DFT results

Within r2SCAN, Sc5Pt2In4 (Pbam) is found to have a unit cell volume (22 atoms) of 458.0 Å³.

Within PBEsol, La$_2$NiPtSn (Pm, #6) is found to have a unit cell volume (5 atoms) of 116.0 Å³ and a volume per atom of 23.20 Å³.

K$_2$TlInTe$_4$ (I$\bar{4}$2m, #121) was studied in PBEsol, where its unit cell volume equals 535.4 Å³ and its number of formula units Z equals 2.

Within PW91, SnGe$_3$ (Fmm2, #42) is found to have a unit cell volume of 458.5 Å³, a number of formula units Z of 4 and a volume per atom of 28.66 Å³.

TaRu$_2$ (Fd$\bar{3}$m, #227) was studied in SevenNet-0 (machine-learned potential), where its unit cell volume equals 373.3 Å³ and its number of formula units Z equals 8.

LuNi$_2$Si$_3$ (I4/mmm, #139) was studied in PBEsol, where its unit cell volume equals 345.0 Å³ and its number of atoms in the cell equals 24.

Li$_2$ZnSnS$_4$ (I$\bar{4}$2m, #121) was studied in vdW-DF-C09, where its unit cell volume (16 atoms) equals 337.9 Å³.

YInAl2 (P4/mmm) was studied in PET-OMat-S (machine-learned potential), where its unit cell volume (4 atoms) equals 85.35 Å³.

CaIrPtO$_6$ (P312, #149) was studied in r2SCAN+rVV10, where its unit cell volume (Z = 1) equals 114.5 Å³.

RbNa$_2$CeBr$_6$ (R3, #146) was studied in r2SCAN+U, where its unit cell volume (hexagonal axes, Z = 3) equals 1058 Å³ and its volume per atom equals 35.27 Å³.

Within PET-OMat-S (machine-learned potential), Y$_3$Pt$_2$PdIn$_2$Sn (Amm2, #38) is found to have a unit cell volume (Z = 2) of 394.8 Å³.

Sc$_2$SnN$_3$ (Immm, #71) was studied in PET-OMAD-S (machine-learned potential), where its unit cell volume equals 145.1 Å³ and its number of atoms in the cell equals 12.

Ti$_3$MoGa$_2$ (Cmmm, #65) was studied in SevenNet-0 (machine-learned potential), where its unit cell volume equals 192.5 Å³ and its number of atoms in the cell equals 12.

Within r2SCAN, NdGaSi (I4$_1$md, #109) is found to have a unit cell volume of 253.0 Å³, a number of formula units Z of 4 and a volume per atom of 21.08 Å³.

Within GFN1-xTB (tight binding), AlB$_7$N$_8$ (Imm2, #44) (remark: doubtful: it relaxed to a cell whose proportions differ from the given one's by over 8%) is found to have a unit cell volume of 339.3 Å³ and a number of atoms in the cell of 32.

Within PBEsol, hcp Sn (P6$_3$/mmc, #194) is found to have a unit cell volume (2 atoms) of 52.32 Å³.